First-principles data

Calculations on NpP2O6F2 (space group C2/m) with r2SCAN+rVV10 yield a distance between the nearest phosphorus and oxygen atoms of 1.51 Å, a distance between the nearest phosphorus and fluorine atoms of 1.55 Å and a distance between the nearest neptunium and oxygen atoms of 2.23 Å.
Calculations on SrAgScTe3 (space group Pnma) with r2SCAN+rVV10 yield a Te 5p PDOS per atom integrated over occupied states of 4.9 and a normalized first moment of the occupied Te 5p projected density of states about the VBM of -2.55 eV.
Calculations on RhIrPt2 (space group R3m) with r2SCAN yield a CIELAB lightness L* of 91, an a* coordinate in CIELAB color space of -1, a b* value of 2 and a CIE 1976 a,b chroma of 3.
Calculations on RbBCl3 (space group Pnnm) with r2SCAN+rVV10 yield a calculated energy band gap of 5.33 eV.
Calculations on tetragonal GeP (space group I4mm) with r2SCAN yield a DOS at E_F of 0.20 per eV per atom.
With PBEsol, we obtain for Mg3CdZn2Se6 (space group P1) a low-frequency dielectric constant of 8.7.
Calculations on CH6BF4N3 (space group R3m) (at p = 6 GPa) with GLLB-SC yield an electron effective mass m* of 2.29 m₀.
With r2SCAN, we obtain for La2PtSn2 (space group C2/m) a Drude plasma frequency of 2.13 eV, an rms band velocity at the Fermi level of 2.66 ×10⁵ m/s, a resistivity–mean free path product (ρλ) of 33.1 ×10⁻¹⁶ Ω m², a lowest Drude plasma frequency of 1.72 eV, a maximum plasma energy ħω_p of 2.39 eV and a product of resistivity and electron mean free path along the most favourable axis of 28.9 ×10⁻¹⁶ Ω m².